First-principles data

Compound  Space group  Case  Method  Result  lab value
tetragonal CoSrSi  P4/nmm, No. 129  -  HSE06  min. optical phonon freq. at Γ (imag. as negative) 93.69 cm^-1  -
monoclinic C6H10BaNiO11  Cc, No. 9  -  r2SCAN+U+rVV10  elastic constant C11 34.8 GPa; elastic constant C12 21.9 GPa; elastic constant C13 16.3 GPa; elastic constant C22 47.1 GPa; elastic constant C23 12.2 GPa; elastic constant C33 47.9 GPa  -
rhombohedral Zr4C3N(01-18)  R-3m, No. 166  -  r2SCAN  workfunction 3.3 eV  -
thenardite-type Cd2SiO4  -  -  r2SCANh  calculated band gap Eg 3.0 eV  -
Sc2MoN4  Pmma  -  r2SCAN  crystal density 4.55 g cm⁻³; atomization energy per atom 6.03 eV per atom  -
shimazakiite-4O (Ca2B2O5)  -  -  HSE06  calculated band gap Eg 6.5 eV  -
monoclinic Au3Ag2Mg4  C2/m, No. 12  -  r2SCAN  average Mg Bader charge 1.59 e; average Ag Bader charge -0.80 e; average Au Bader charge -1.59 e  -
rhombohedral MnSrF6(0001)  R-3, No. 148  outermost layer half a plane of Sr, subsurface 3 F  r2SCAN+U  specific surface energy 0.5 J/m2  -
rhombohedral Zn15Cu2Y2  R-3m, No. 166  -  r2SCAN  average Y Bader charge 1.64 e; average Cu Bader charge -0.25 e; average Zn Bader charge -0.19 e  -
rhombohedral SmRbTe2  R-3m, No. 166  at 300 K  r2SCAN+rVV10  third-order force as a percentage of the second-order force for classical thermal displacements 23; four-phonon percentage of the total scattering rate of heat-carrying phonons 12; 100 × κC/(κP + κC) 3  -
monoclinic ordered ZnS0.4Se0.2Te0.4  Cm, No. 8  +1% biaxial strain in the (001) plane  PBEsol  min. optical phonon freq. at Γ (imag. as negative) 49.81 cm^-1  -
orthorhombic SnPd5Mg2  Pbam, No. 55  -  r2SCAN  DOS(EF) (with SOC) 0.20 per eV per atom  -
monoclinic IrYLaGe2  C2/m, No. 12  -  r2SCAN  DOS(EF) (with SOC) 0.50 per eV per atom  -
alpha-PtO2  P-3m1, No. 164  -  RPA@r2SCAN  enthalpy of formation -0.5 eV per atom  PtO2 (phase not stated): formation enthalpy = -134 kJ/mol (298 K)
tetragonal MgLa8  I4/mmm, No. 139  -  r2SCAN  La–Mg nearest-neighbor distance 3.57 Å; La–La nearest-neighbor distance 3.62 Å  -
cubic Ru3HfB  Pm-3m, No. 221  -  r2SCAN  bulk modulus K 260 GPa  -